First-principles data

HSEsol predicts that Mg15Cd8ZnTe8Se16 in P1 has a conventional cell volume of 1361 Å³ and a number of atoms in the cell of 48.
r²SCAN+D3 predicts that triclinic CuWO4 has a volume of the conventional unit cell of 131.5 Å³ and a number of atoms in the cell of 12.
r2SCAN predicts that Be4BN in I41/amd has a volume of the conventional unit cell of 171.1 Å³ and a number of formula units Z of 4.
LDA gives TiSe in P-6m2 a volume of the conventional unit cell (2 atoms) of 32.34 Å³.
r²SCAN+rVV10 gives Na2ThAs2 in P-3m1 a unit cell volume (5 atoms) of 130.3 Å³ and a volume per atom of 26.06 Å³.
HSE06+D3 predicts that CuGa3As2Te2 in P-4m2 has a cell volume V of 192.6 Å³ and a number of formula units Z of 1.
r2SCAN predicts that LaFeO3 in Imma (remark: doubtful) has a conventional cell volume of 244.4 Å³, a number of formula units Z of 4 and a volume per atom of 12.22 Å³.
r2SCAN predicts that Sc3GaO6 in R-3 has a unit-cell volume (hexagonal axes, 60 atoms) of 681.6 Å³.